DFT results

Within r2SCAN+U shifted to the HSE06 gap, MgMnAu₂O₆ (C2/c, #15) is found to have a computed optical absorption onset relative to Eg of 0.08 eV, an energy at which direct absorption first reaches 10 per micrometre of 2.66 eV, an α_direct at λ = 589 nm of 0.00 per μm and an ideal solar cell efficiency for a 0.5 μm thick absorber with direct absorption only of 13.0 %. P-type carriers in Ba₂OSe (P4/nmm, #129) was studied in r2SCAN + SOC, where its Seebeck coefficient at 900 K and a carrier concentration of 1e+18 cm⁻³ equals 784 μV/K, its Seebeck coefficient at 900 K and a carrier concentration of 1e+19 cm⁻³ equals 586 μV/K, its Seebeck coefficient at 900 K and a carrier concentration of 1e+20 cm⁻³ equals 389 μV/K and its Seebeck coefficient at 900 K and a carrier concentration of 1e+21 cm⁻³ equals 197 μV/K.